Simulation summary

- CuNiTe in P4/nmm, tetragonal: PET-OMat-S (machine-learned potential) unit-cell volume 97.02 Å³, number of formula units Z 2
- LaYCu2S4 in P-3m1: DFT-r2SCAN unit-cell volume 220.3 Å³, number of formula units Z 1
- BaSrCd3Hg in R3m: DFT-r2SCAN unit-cell volume (hexagonal axes) 521.6 Å³, number of formula units Z 3, volume per atom 28.98 Å³
- WTaCu2 in P-6m2: r2SCAN+SOC unit-cell volume 58.45 Å³, number of formula units Z 1
- In$_{2}$Au in I4/mcm, tetragonal: PET-OMat-S (machine-learned potential) (remark: doubtful: it relaxed to a cell whose proportions differ from the given one's by over 8%) unit-cell volume (12 atoms) 283.7 Å³
- ordered Zr$_{0.5}$Ti$_{0.5}$FeIrGa in I222, orthorhombic: DFT-r2SCAN unit-cell volume (32 atoms) 450.2 Å³, volume per atom 14.07 Å³
- Hf2Ta2C2AsP in P-6m2: DFT-r2SCAN unit-cell volume 115.8 Å³, number of formula units Z 1, volume per atom 14.48 Å³
- ScAg3 in Pmmn: DFT-r2SCAN unit-cell volume (8 atoms) 144.7 Å³, volume per atom 18.09 Å³
- AlGa$_{2}$Li$_{2}$ in R$\bar{3}$m, rhombohedral: DFT-r2SCAN unit-cell volume (hexagonal axes, 15 atoms) 239.4 Å³
- VPdNi in P-6m2: DFT-PBEsol unit-cell volume (3 atoms) 37.78 Å³
- tantalum trialuminide (TaAl$_{3}$) in Pm$\bar{3}$m, cubic: DFT-PBEsol unit-cell volume 62.56 Å³, number of formula units Z 1
- Au$_{2}$Hf in P6/mmm, hexagonal: DFT-r2SCAN unit-cell volume 54.79 Å³, number of formula units Z 1
- CrGdB$_{4}$ in Pbam, orthorhombic: r2SCAN+rVV10 unit-cell volume 238.8 Å³, number of formula units Z 4
- CuCoMg$_{2}$N$_{2}$ in Pmmm, orthorhombic: DFT-PBEsol unit-cell volume (Z = 1) 72.17 Å³
- Ca$_{2}$BaH$_{6}$ in P$\bar{6}$2m, hexagonal: DFT-r2SCAN unit-cell volume (9 atoms) 126.6 Å³, volume per atom 14.07 Å³
- Y$_{2}$ON in R$\bar{3}$m, rhombohedral: DFT-r2SCAN unit-cell volume (hexagonal axes, Z = 3) 170.4 Å³, volume per atom 14.20 Å³
- Li2CuClBr2 in P3m1: DFT-PBE unit-cell volume 119.8 Å³, number of formula units Z 1, volume per atom 19.96 Å³
- InFe$_{2}$Zr in P4/mmm, tetragonal: DFT-PBEsol unit-cell volume 59.29 Å³, number of formula units Z 1
- fcc yttrium: DFT-PBEsol unit-cell volume 122.9 Å³, number of atoms in the cell 4, volume per atom 30.72 Å³
- Ga$_{2}$Al$_{2}$AsBi$_{3}$ in P3m1, trigonal: PET-OMat-S (machine-learned potential) unit-cell volume 249.6 Å³, number of atoms in the cell 8, volume per atom 31.20 Å³
- HfAg$_{2}$MgSe$_{4}$ in I$\bar{4}$, tetragonal: DFT-HSE06 unit-cell volume (16 atoms) 441.8 Å³, volume per atom 27.61 Å³
- AuCoLa$_{2}$N in P4/mmm, tetragonal: DFT-r2SCAN unit-cell volume (Z = 1) 102.3 Å³
- Sc$_{3}$Li$_{5}$ in P4/mmm, tetragonal: DFT-r2SCAN unit-cell volume 178.1 Å³, number of formula units Z 1
- Sn$_{2}$ZnSiO$_{5}$ in P2$_{1}$/c, monoclinic: r2SCAN+rVV10 unit-cell volume (Z = 4) 554.8 Å³, volume per atom 15.41 Å³